Calculated properties

Calculations on Rb2AuBr [No. 123] with r2SCAN yield a unit-cell volume of 139.8 Å³ and a number of atoms in the cell of 4.
With r2SCAN, we obtain for BaSr3Bi2S [No. 107] a unit-cell volume (14 atoms) of 548.7 Å³.
Calculations on Y3Mg3PtCuZn [P-6] with r2SCAN yield a unit-cell volume of 196.2 Å³ and a number of atoms in the cell of 9.
With rMS-RPBEl, we obtain for AlB2 [No. 191] a unit-cell volume (Z = 1) of 26.14 Å³.